DFT results

1. CaAuMgSi2 (space group I-4m2): DFT (LDA) conventional cell volume (10 atoms) 184.8 Å³
2. tetragonal Cu$_{2}$GaInS$_{4}$ (space group #82): DFT-r2SCAN conventional cell volume (16 atoms) 318.1 Å³
3. ScIr4In4 (space group R-3m): DFT-r2SCAN conventional cell volume (hexagonal axes, 54 atoms) 983.3 Å³, volume per atom 18.21 Å³
4. 2H-barium manganite (space group #194): r²SCAN+U conventional cell volume 136.9 Å³, number of formula units Z 2
5. SnGeS3Se (space group Ima2): PET-OMAD-S (machine-learned potential) conventional cell volume 522.2 Å³, number of formula units Z 4
6. tetragonal Ca$_{2}$O$_{6}$TiZr (space group #123): DFT-PBE conventional cell volume 129.3 Å³, number of formula units Z 1, volume per atom 12.93 Å³
7. tetragonal Ir$_{3}$MgTi$_{2}$ (space group #123): DFT-r2SCAN conventional cell volume 89.92 Å³, number of formula units Z 1
8. TiSSe (space group Cm): rev-vdW-DF2 conventional cell volume (12 atoms) 244.9 Å³
9. orthorhombic Al$_{3}$PtTiW (space group #38): DFT-HSE06 conventional cell volume (Z = 2) 179.9 Å³, volume per atom 14.99 Å³
10. MgZrGa2 (space group P4/mmm): DFT-r2SCAN conventional cell volume 71.30 Å³, number of atoms in the cell 4
11. cubic GeLiPt$_{2}$ (space group #225): DFT-r2SCAN conventional cell volume 221.6 Å³, number of formula units Z 4
12. tetragonal LiO$_{6}$Sn$_{2}$Ti (space group #87): DFT-PBEsol conventional cell volume (20 atoms) 222.9 Å³
13. monoclinic Ge$_{2}$P$_{8}$SiSnZn$_{4}$ (space group #8): DFT-r2SCAN conventional cell volume 654.0 Å³, number of atoms in the cell 32, volume per atom 20.44 Å³
14. orthorhombic MoSi$_{4}$W (space group #65): DFT-PBEsol conventional cell volume 159.8 Å³, number of formula units Z 2, volume per atom 13.32 Å³
15. CaZn2O3 (space group Immm): DFT-r2SCAN conventional cell volume (Z = 2) 138.8 Å³
16. tetragonal InP (indium phosphide) (space group #140): MACE-MPA-0 (machine-learned potential) conventional cell volume (Z = 8) 342.4 Å³, volume per atom 21.40 Å³
17. orthorhombic AlGa$_{2}$InP$_{4}$ (space group #25): r²SCAN+D4 conventional cell volume 171.0 Å³, number of atoms in the cell 8
18. (B3P4H16)(BF4) (space group P21/m): r²SCAN+rVV10 conventional cell volume 582.4 Å³, number of atoms in the cell 56
19. B3AsSb2 (space group Cm): BEEF-vdW (remark: doubtful: it relaxed to a cell whose proportions differ from the given one's by over 8%) conventional cell volume 219.2 Å³, number of atoms in the cell 12
20. rhombohedral Bi$_{2}$La$_{2}$PdPt (space group #160): DFT-PBEsol conventional cell volume (hexagonal axes) 482.7 Å³, number of atoms in the cell 18
21. NaHgPbSb (space group F-43m): DFT (LDA) conventional cell volume 417.7 Å³, number of formula units Z 4
22. tetragonal F$_{12}$HgPd$_{4}$ (space group #139): DFT-r2SCAN conventional cell volume 516.1 Å³, number of formula units Z 2, volume per atom 15.18 Å³
23. tetragonal Ge$_{4}$MnSe$_{2}$Te$_{3}$ (space group #107): SevenNet-l3i5 (machine-learned potential) conventional cell volume 504.3 Å³, number of formula units Z 2
24. tetragonal O$_{4}$TaV (space group #109): MACE-MPA-0 (machine-learned potential) conventional cell volume 277.5 Å³, number of formula units Z 4